r2SCAN predicts that RuInSn in P4/nmm has an EFG V_zz (Ru) of -0.27 ×10²¹ V/m², a quadrupole asymmetry parameter for ruthenium of 0.00, an abs(C_Q) for Ru of 2.99 MHz, a highest nuclear quadrupole resonance frequency of ruthenium of 0.896 MHz, an EFG V_zz (In) of -7.43 ×10²¹ V/m² and a quadrupole asymmetry parameter for indium of 0.00.
r2SCAN gives La8Ge5As in I-4 an EFG V_zz (As) of 5.94 ×10²¹ V/m², a quadrupole asymmetry parameter for arsenic of 0.00, an abs(C_Q) for As of 44.7 MHz and a highest nuclear quadrupole resonance frequency of arsenic of 22.3 MHz.
r2SCAN predicts that Ba2Pd4Ga3Sn in P-4m2 has an EFG V_zz (Ba) of -1.14 ×10²¹ V/m², a quadrupole asymmetry parameter for barium of 0.00, an abs(C_Q) for Ba of 6.52 MHz, a highest nuclear quadrupole resonance frequency of barium of 3.26 MHz, an EFG V_zz (Sn) of -11.5 ×10²¹ V/m² and a quadrupole asymmetry parameter for tin of 0.00.
r2SCAN predicts that MnAg2Au8 in C2/m has an EFG V_zz (Ag) of -1.05 ×10²¹ V/m² and a quadrupole asymmetry parameter for silver of 0.34.